First-principles data

DFT-PBE gives Ta2NbCN2 [No. 38] a volume of the unit cell of 141.0 Å³ and a number of atoms in the cell of 12.
vdW-DF-C09 predicts that KCaBr3 [No. 63] has a volume of the conventional unit cell of 616.4 Å³, a number of formula units Z of 4 and a volume per atom of 30.82 Å³.
r²SCAN+rVV10 gives ZrSnTe10 [Amm2] a volume of the conventional unit cell (24 atoms) of 836.7 Å³ and a volume per atom of 34.86 Å³.
rVV10 predicts that GaBP2 [No. 187] has a conventional cell volume of 84.40 Å³ and a number of formula units Z of 1.
DFT (r2SCAN) predicts that V3Sb2 [No. 166] has a unit cell volume (hexagonal axes) of 534.0 Å³, a number of formula units Z of 6 and a volume per atom of 17.80 Å³.
DFT (LDA) predicts that H4NF-III has a conventional cell volume of 31.93 Å³ and a number of formula units Z of 1.
DFT-PBE predicts that willemite-II Si3N4 has a volume of the conventional unit cell (28 atoms) of 275.6 Å³.
DFT (r2SCAN) gives ErTi2Pt9 [No. 123] a cell volume of 187.7 Å³, a number of atoms in the cell of 12 and a volume per atom of 15.64 Å³.
PET-OMat-S (machine-learned potential) gives B3As2Bi [No. 156] a conventional cell volume (6 atoms) of 97.76 Å³.
hybrid DFT (HSE06) predicts that zinc blende BP has a unit cell volume of 92.64 Å³ and a number of atoms in the cell of 8.
GFN1-xTB (tight binding) gives W2ZrS2Se4 [No. 156] (remark: doubtful: it relaxed to a cell whose proportions differ from the given one's by over 8%) a unit cell volume (Z = 1) of 181.7 Å³.
DFT-PBEsol predicts that Ba2CuO3 [No. 71] has a volume of the unit cell of 198.6 Å³, a number of atoms in the cell of 12 and a volume per atom of 16.55 Å³.
DFT-PBE predicts that ScSI [No. 186] has a volume of the conventional unit cell (Z = 2) of 193.1 Å³.
PET-MAD-S 1.6+D3(BJ) (machine-learned potential) predicts that gamma-Sn3N4 has a volume of the conventional unit cell (56 atoms) of 731.2 Å³.
DFT (r2SCAN) predicts that Fe3Ir2 [No. 139] has a cell volume (Z = 2) of 132.4 Å³.
DFT-PBEsol predicts that Yb2O2S [P-3m1] has a unit cell volume of 75.17 Å³ and a number of formula units Z of 1.
r²SCAN+rVV10 gives La3SbAs2 [No. 164] a volume of the conventional unit cell (6 atoms) of 186.8 Å³.
PET-OMAD-S (machine-learned potential) gives SrCaMgPSb [No. 36] a volume of the conventional unit cell of 555.7 Å³ and a number of formula units Z of 4.
r²SCAN+rVV10 predicts that CsUPo2 [No. 194] has a conventional cell volume of 351.6 Å³ and a number of atoms in the cell of 8.
r²SCAN+rVV10 gives CaPtSb [No. 62] a conventional cell volume of 264.2 Å³ and a number of atoms in the cell of 12.
hybrid DFT (HSE06) gives Cs2TiI3Cl3 [Fmm2] a volume of the conventional unit cell (36 atoms) of 1436 Å³.
HSEsol gives CoAuAg2 [No. 160] a conventional cell volume (hexagonal axes, Z = 3) of 191.0 Å³.
r²SCAN+rVV10 gives FeC4O4 [Ibam] a unit cell volume of 488.3 Å³, a number of formula units Z of 4 and a volume per atom of 13.56 Å³.
optB88-vdW gives ZnSc2In [No. 63] a volume of the unit cell (Z = 4) of 327.5 Å³.